Computed values

Calculations on monoclinic Ni2Pt5Fe3 in P2/m with MACE-MPA-0 (machine-learned potential) yield a cell volume of 138.2 Å³ and a number of atoms in the cell of 10.
With rMS-RPBEl, we obtain for orthorhombic Al5Ir4Ge in Cmmm a cell volume (Z = 2) of 283.3 Å³.
Calculations on orthorhombic NbBiO4 in Cmc2_1 with B3LYP yield a cell volume (24 atoms) of 349.4 Å³ and a volume per atom of 14.56 Å³.
Calculations on monoclinic AlScLu2O6 in P2_1/c with HSE06 yield a cell volume of 218.2 Å³, a number of atoms in the cell of 20 and a volume per atom of 10.91 Å³.